First-principles data

PET-MAD-S 1.6 (machine-learned potential) gives Ga4Al2N3As3 (P3m1, #156) a conventional cell volume (12 atoms) of 195.4 Å³ and a volume per atom of 16.29 Å³. MACE-MPA-0 (machine-learned potential) predicts that B2 lithium auride has a unit cell volume (2 atoms) of 30.77 Å³. r2SCAN+rVV10 predicts that MgAl2SiO6 (R3, #146) has a cell volume V (hexagonal axes) of 255.0 Å³ and a number of formula units Z of 3. HSE06 gives Ag12Al5In (P-62m, #189) a cell volume (18 atoms) of 309.2 Å³. r2SCAN gives V4InB4 (Immm, #71) a unit cell volume (Z = 4) of 382.7 Å³. PBEsol predicts that rock-salt SrO (Fm-3m) has a conventional cell volume (Z = 4) of 135.3 Å³. r2SCAN+rVV10 gives In8Te12S3 (C2/c, #15) a unit cell volume (Z = 4) of 2973 Å³ and a volume per atom of 32.31 Å³. MS1 gives KIrS2 (P-3m1, #164) a volume of the unit cell (Z = 1) of 81.75 Å³ and a volume per atom of 20.44 Å³. PBEsol predicts that ZnSe2O5 (zinc diselenite) (Pbcn, #60) has a unit cell volume (32 atoms) of 427.1 Å³. PET-MAD-S 1.6 (machine-learned potential) gives MgCuSe2 (P-6m2) a volume of the conventional unit cell (Z = 1) of 88.10 Å³. HSE06 predicts that ordered Mg0.4Cd0.6Se0.2S0.8 (I-4m2, #119) has a unit cell volume of 501.0 Å³ and a number of atoms in the cell of 20. PBEsol gives TlScF4 (P4/mmm, #123) a unit cell volume of 105.8 Å³, a number of formula units Z of 1 and a volume per atom of 17.63 Å³.